Simulation summary

| Crystal | Space group | Method | Magnetic moment [μB per formula unit] |
|---|---|---|---|
| SrSiAs2 | I-42d | r2SCAN | 0.00 |
| orthorhombic Ti3Sn | - | r2SCAN | 0.00 |
| CaCo2As2 | I4/mmm | LDA | 1.25 |
| Ti2RuO | P-6m2 | r2SCAN | 0.00 |
| hexagonal Sb2Te | P-3m1 | r2SCAN+D4 | 0.00 |
| HfCrAs | P-62m | r2SCAN | 2.50 |
| FeCo3 | Pm-3m | PBEsol | 7.13 |
| Rb3Y2CrSe6 | C2/m | r2SCAN+rVV10 | 3.0 |